According to r²SCAN, Y2Pd2Pt4Si (space group I4/mmm) has a reflectance at 450 nm of 55 %, a reflectance at 550 nm of 57 %, a reflectance at 633 nm of 57 % and a reflectance at 650 nm of 57 %. According to r²SCAN, La8RuAl2 (space group C2/m, No. 12) has a reflectance at 450 nm of 62 %, a reflectance at 550 nm of 61 %, a reflectance at 633 nm of 61 % and a reflectance at 650 nm of 61 %.